Calculated properties

crystal & space group & system & theory & result \\
\hline
TaPtTe5 & Cmcm & - & r2SCAN+rVV10 & mean Pt Bader volume 20.7 Å3; mean Ta Bader volume 14.9 Å3; mean Te Bader volume 32.4 Å3 \\
zinc(II) oxide & - & Al_Zn–Cu_Zn center & r²SCAN & binding energy of the complex (Al_Zn• + Cu_Zn× ⇌ (Al_Zn-Cu_Zn)•, positive if bound) 0.12 eV \\
Y₅ZrSb₆ (yttrium zirconium antimonide) & C2/m & (010) face, 19.3 Å film & r²SCAN & work function φ 3.6 eV \\
Pd2CuGa & Fm-3m & - & r²SCAN & imaginary dielectric function ε_2 (interband only) at 0.5 eV 30; imaginary dielectric function ε_2 (interband only) at 0.75 eV 25; imaginary dielectric function ε_2 (interband only) at 1 eV 12; imaginary dielectric function ε_2 (interband only) at 1.25 eV 6.7; imaginary dielectric function ε_2 (interband only) at 1.5 eV 7.9; imaginary dielectric function ε_2 (interband only) at 2 eV 10 \\
Hf₅C₄Se & R3̄m & - & r²SCAN & ΔE_f -1.2 eV atom⁻¹ \\
intermetallic Zr₂RuCu & P4/mmm & - & r²SCAN & first-neighbor distance r(Zr–Cu) 2.82 Å; first-neighbor distance r(Zr–Ru) 2.82 Å \\
intermetallic NbNiCd & F4̄3m & - & LDA & ΔE_f 0.2 eV atom⁻¹ \\
CaSn₂Te₃ (calcium tin telluride) & P3̄m1 & - & r2SCAN+rVV10 & ΔE_f -0.8 eV atom⁻¹ \\